{"compound": "GaAs₀.₈₇₅P₀.₁₂₅–AlAs₀.₅₆₂₅P₀.₄₃₇₅ heterointerface on a (001) GaAs₀.₈₇₅P₀.₁₂₅ substrate", "method": "HSE06 with spin–orbit coupling", "conduction-band edge of the second layer above that of the first layer [eV]": -0.211, "valence-band edge of the first layer above that of the second layer [eV]": 0.708, "theoretical band gap of the first layer [eV]": 1.466, "theoretical band gap of the second layer [eV]": 1.963}
{"compound": "GaAs₀.₂₅Sb₀.₇₅–In₀.₄₃₇₅Al₀.₂₅Ga₀.₃₁₂₅As₀.₈₇₅Sb₀.₁₂₅ heterointerface on a (001) GaSb substrate", "method": "HSE06 with spin–orbit coupling", "conduction-band edge of the second layer above that of the first layer [eV]": -0.245, "valence-band edge of the first layer above that of the second layer [eV]": 0.384, "theoretical band gap of the first layer [eV]": 0.325, "theoretical band gap of the second layer [eV]": 0.464}
{"compound": "Al₀.₆₂₅Ga₀.₃₇₅As–GaAs₀.₆₂₅P₀.₀₆₂₅Sb₀.₃₁₂₅ heterointerface on a (001) AlAs substrate", "method": "HSE06 with spin–orbit coupling", "conduction-band edge of the second layer above that of the first layer [eV]": -0.198, "valence-band edge of the first layer above that of the second layer [eV]": -0.773, "theoretical band gap of the first layer [eV]": 1.96, "theoretical band gap of the second layer [eV]": 0.990}
{"compound": "Al₀.₁₈₇₅Ga₀.₈₁₂₅N–Al₀.₇₅Ga₀.₂₅N heterointerface on a (101̄0) Al₀.₁₈₇₅Ga₀.₈₁₂₅N substrate", "method": "HSE06 with spin–orbit coupling", "conduction-band edge of the second layer above that of the first layer [eV]": 0.601, "theoretical band gap of the first layer [eV]": 3.62, "theoretical band gap of the second layer [eV]": 4.65}
{"compound": "Al₀.₇₅Ga₀.₂₅As–AlAs₀.₅₆₂₅P₀.₄₃₇₅ heterointerface on a (001) AlAs₀.₅₆₂₅P₀.₄₃₇₅ substrate", "method": "HSE06 with spin–orbit coupling", "conduction-band edge of the second layer above that of the first layer [eV]": -0.214, "valence-band edge of the first layer above that of the second layer [eV]": 0.411, "theoretical band gap of the first layer [eV]": 1.841, "theoretical band gap of the second layer [eV]": 2.038}
{"compound": "In₀.₅₆₂₅Al₀.₄₃₇₅As–In₀.₉₃₇₅Al₀.₀₆₂₅As heterointerface on a (001) InP substrate", "method": "HSE06 with spin–orbit coupling", "conduction-band edge of the second layer above that of the first layer [eV]": -0.522, "valence-band edge of the first layer above that of the second layer [eV]": -0.306, "theoretical band gap of the first layer [eV]": 1.29, "theoretical band gap of the second layer [eV]": 0.465}
{"compound": "Hg₀.₆₈₇₅Cd₀.₃₁₂₅S–Zn₀.₅₆₂₅Cd₀.₄₃₇₅Se heterointerface on a (001) Hg₀.₂₅Cd₀.₇₅S substrate", "method": "HSE06 with spin–orbit coupling", "conduction-band edge of the second layer above that of the first layer [eV]": 1.030, "valence-band edge of the first layer above that of the second layer [eV]": -0.057, "theoretical band gap of the first layer [eV]": 0.811, "theoretical band gap of the second layer [eV]": 1.784}
{"compound": "β-Al₀.₅In₀.₂₅Ga₁.₂₅O₃–β-Al₁.₅Ga₀.₅O₃ heterointerface on a (2̄01) β-Al₀.₅Ga₁.₅O₃ substrate", "method": "a dielectric-dependent hybrid with spin–orbit coupling", "conduction-band edge of the second layer above that of the first layer [eV]": 0.963, "theoretical band gap of the first layer [eV]": 5.24, "theoretical band gap of the second layer [eV]": 6.79}
{"compound": "β-In₀.₂₅Ga₁.₇₅O₃–β-AlIn₀.₂₅Ga₀.₇₅O₃ heterointerface on a (2̄01) β-Ga₂O₃ substrate", "method": "a dielectric-dependent hybrid with spin–orbit coupling", "conduction-band edge of the second layer above that of the first layer [eV]": 0.661, "theoretical band gap of the first layer [eV]": 4.871, "theoretical band gap of the second layer [eV]": 5.746}
{"compound": "Ba₀.₅Pb₀.₅HfO₃–BaZrO₃ heterointerface on a (001) BaZrO₃ substrate", "method": "a dielectric-dependent hybrid with spin–orbit coupling", "remark": "this method failed a lab check: barrier for electrons", "conduction-band edge of the second layer above that of the first layer [eV]": 0.246}
{"compound": "Hg₀.₀₆₂₅Mg₀.₉₃₇₅S–ZnSe₀.₉₃₇₅Te₀.₀₆₂₅ heterointerface on a (001) GaAs substrate", "method": "HSE06 with spin–orbit coupling", "conduction-band edge of the second layer above that of the first layer [eV]": -0.134, "valence-band edge of the first layer above that of the second layer [eV]": -1.495, "theoretical band gap of the first layer [eV]": 3.809, "theoretical band gap of the second layer [eV]": 2.180}
{"compound": "In₀.₇₅Ga₀.₂₅As–Al₀.₄₃₇₅Ga₀.₅₆₂₅As₀.₅Sb₀.₅ heterointerface on a (001) In₀.₂₅Al₀.₇₅As substrate", "method": "HSE06 with spin–orbit coupling", "conduction-band edge of the second layer above that of the first layer [eV]": 1.04, "valence-band edge of the first layer above that of the second layer [eV]": -0.165, "theoretical band gap of the first layer [eV]": 0.468, "theoretical band gap of the second layer [eV]": 1.34}
{"compound": "In₀.₈₁₂₅Ga₀.₁₈₇₅As₀.₀₆₂₅P₀.₉₃₇₅–In₀.₅Al₀.₁₈₇₅Ga₀.₃₁₂₅As₀.₅P₀.₅ heterointerface on a (001) InP substrate", "method": "HSE06 with spin–orbit coupling", "conduction-band edge of the second layer above that of the first layer [eV]": 0.0960, "valence-band edge of the first layer above that of the second layer [eV]": -0.117, "theoretical band gap of the first layer [eV]": 1.32, "theoretical band gap of the second layer [eV]": 1.30}
{"compound": "GaP₀.₃₇₅Sb₀.₆₂₅–In₀.₁₂₅Al₀.₈₇₅P heterointerface on a (001) GaAs substrate", "method": "HSE06 with spin–orbit coupling", "conduction-band edge of the second layer above that of the first layer [eV]": -0.474, "valence-band edge of the first layer above that of the second layer [eV]": 1.50, "theoretical band gap of the first layer [eV]": 0.919, "theoretical band gap of the second layer [eV]": 1.95}
{"compound": "Zn₀.₀₆₂₅Cd₀.₉₃₇₅Se–Hg₀.₆₈₇₅Cd₀.₃₁₂₅Se heterointerface on a (001) Zn₀.₀₆₂₅Cd₀.₉₃₇₅Se substrate", "method": "HSE06 with spin–orbit coupling", "conduction-band edge of the second layer above that of the first layer [eV]": -0.838, "valence-band edge of the first layer above that of the second layer [eV]": -0.403, "theoretical band gap of the first layer [eV]": 1.418, "theoretical band gap of the second layer [eV]": 0.178}
{"compound": "InAs–AlSb heterointerface on a (001) AlSb substrate", "method": "HSE06 with spin–orbit coupling", "conduction-band edge of the second layer above that of the first layer [eV]": 1.473, "valence-band edge of the first layer above that of the second layer [eV]": -0.105, "theoretical band gap of the first layer [eV]": 0.175, "theoretical band gap of the second layer [eV]": 1.543, "measured": "the interface of AlSb with InAs: conduction band offset 1.35 eV (in size), valence band offset 0.13 eV (AlSb's edge is the higher, (001) face)"}